* HfZrCN [P4/mmm]: PBEsol conventional cell volume 48.08 Å³, number of formula units Z 1, volume per atom 12.02 Å³
* PbPtCl4 [Cmc2_1]: HSE06 conventional cell volume (Z = 4) 721.7 Å³, volume per atom 30.07 Å³
* Mg31TiO32 [Pm-3m]: r2SCAN0 conventional cell volume (64 atoms) 586.2 Å³, volume per atom 9.160 Å³
* TiVGe [Pmmn]: PBEsol conventional cell volume (Z = 2) 87.75 Å³
* MoPt [Pmma]: EAM (force field) conventional cell volume (4 atoms) 63.84 Å³
* wurtz-kesterite Ag2ZnSiS4: r2SCAN conventional cell volume (Z = 2) 333.3 Å³
* NaLiZnS2 [I-4m2]: PET-OMat-S (machine-learned potential) conventional cell volume 191.5 Å³, number of atoms in the cell 10
* Bi4O4ICl3 [P4mm]: r2SCAN+rVV10 conventional cell volume 240.7 Å³, number of atoms in the cell 12
* ZrCu3S4 [P-43m]: PET-MAD-S 1.6 (machine-learned potential) conventional cell volume 170.6 Å³, number of atoms in the cell 8, volume per atom 21.32 Å³
* AgPdAu6 [I4/mmm]: HSE06 conventional cell volume (Z = 2) 275.4 Å³
* Co5Ni [Cmmm]: HSEsol conventional cell volume (12 atoms) 131.1 Å³, volume per atom 10.93 Å³
* Er2NpO6 [P4_2/mnm]: r2SCAN+U conventional cell volume (18 atoms) 256.7 Å³
* Sr7FeTa4V4O24 [P1]: r2SCAN+U conventional cell volume (40 atoms) 499.2 Å³
* stibnite-type bismuth sulfide: r2SCAN+D4 conventional cell volume (20 atoms) 505.8 Å³, volume per atom 25.29 Å³
* Ir2AgRh3Ni2Al8 [Amm2]: r2SCAN conventional cell volume 424.7 Å³, number of atoms in the cell 32
* RhAuBi4 [P4/mmm]: r2SCAN+rVV10 conventional cell volume 158.1 Å³, number of formula units Z 1
* alpha-MgCl2 [R-3m]: r2SCAN+D3(BJ) conventional cell volume (hexagonal axes) 196.4 Å³, number of atoms in the cell 9
* Ca2LuPd7P3 [I-4m2]: HSE06 conventional cell volume 453.3 Å³, number of atoms in the cell 26, volume per atom 17.43 Å³
* BaAg3Pb [Fmm2]: SevenNet-0 (machine-learned potential) (remark: doubtful: it relaxed to a cell whose proportions differ from the given one's by over 8%) conventional cell volume 556.3 Å³, number of formula units Z 4
* CaTe (calcium telluride) [R-3m]: rev-vdW-DF2 conventional cell volume (hexagonal axes, 12 atoms) 511.9 Å³, volume per atom 42.66 Å³
* Y2Bi [P4/nmm]: r2SCAN+rVV10 conventional cell volume 176.2 Å³, number of formula units Z 2
* FrBr2 [C2/m]: PBEsol conventional cell volume (Z = 4) 537.8 Å³
* PbMgCd2Zn2Se6 [Cm]: PET-OMat-S (machine-learned potential) conventional cell volume (Z = 2) 666.3 Å³, volume per atom 27.76 Å³
* NaLi2AcP2 [P-3m1]: MACE-MPA-0 (machine-learned potential) conventional cell volume (6 atoms) 123.2 Å³
* Pt2InSb [Pmn2_1]: rev-vdW-DF2 conventional cell volume (Z = 2) 161.5 Å³
* Fe3NiB2 [Fmm2]: HISS conventional cell volume 221.0 Å³, number of formula units Z 4
* BeRe3N6 [Cmc21]: r2SCAN conventional cell volume (40 atoms) 416.4 Å³, volume per atom 10.41 Å³
* RbBi2F7 [C2/m]: r2SCAN conventional cell volume (20 atoms) 373.0 Å³
* Al4PAsSb2 [Amm2]: HSE06 conventional cell volume 404.4 Å³, number of formula units Z 2
* Sr16Y7Bi8GeO48 [P1]: r2SCANh conventional cell volume (Z = 1) 1166 Å³
* Mg2GeO4 (magnesium orthogermanate) [P-3m1]: LDA conventional cell volume (Z = 2) 150.7 Å³
* W6PtAl [Pm-3]: EAM (force field) conventional cell volume 133.7 Å³, number of formula units Z 1